{"compound": "Pb₃Na", "space_group": "I4/mmm, no. 139", "method": "r2SCAN meta-GGA", "theoretical bandgap energy [eV]": 0.00, "measured": "Pb3Na (cubic, Pm-3m): band gap 0 eV (a metal, no gap)"}
{"compound": "LiAlO2", "space_group": "Pna21", "method": "r2SCAN meta-GGA", "theoretical bandgap energy [eV]": 5.83}
{"compound": "VNbTa₂C₄", "space_group": "P6̄m2, no. 187", "system": "(1+1) SL", "method": "DFT (PBE)", "theoretical bandgap energy [eV]": 0.00}
{"compound": "AgSe", "space_group": "C2/c, no. 15", "method": "SCAN", "theoretical bandgap energy [eV]": 0.00}
{"compound": "LiGe", "space_group": "I4₁/amd, no. 141", "method": "r2SCAN meta-GGA", "theoretical bandgap energy [eV]": 0.00}
{"compound": "SnKCsCl₆", "space_group": "F4̄3m, no. 216", "system": "uniaxial ε_[001] = -2.4%, ε_⊥ = 0", "method": "DFT (PBE)", "theoretical bandgap energy [eV]": 2.43}
{"compound": "cadmium cyanamide (CdCN₂)", "space_group": "R3̄m, no. 166", "system": "pressure: 20 GPa", "method": "mBJ", "theoretical bandgap energy [eV]": 3.57}
{"compound": "B2 YMg", "space_group": "Pm-3m", "method": "DFT (PBEsol)", "theoretical bandgap energy [eV]": 0.00}